{"formula": "SrPu(BO₃)₂", "sg": "R3̄", "xc": "r²SCAN", "electron density of states mass [m_e]": 17, "effective density of conduction states at 300 K [per cm³]": 1.8e+21, "distance to the next conduction band of its spin [eV]": 0.47, "distance to the conduction bottom of the other spin [eV]": 1.01, "hole mass [m_e]": 8.4, "hole density of states mass [m_e]": 12}
{"formula": "K3YAc2S6", "sg": "C2/m", "xc": "r2SCAN+rVV10", "electron density of states mass [m_e]": 1.2, "effective density of conduction states at 300 K [per cm³]": 3.2e+19, "distance to the next conduction band [eV]": 0.33, "hole mass [m_e]": 2.0, "hole density of states mass [m_e]": 3.1, "effective density of valence states at 300 K [per cm³]": 1.4e+20}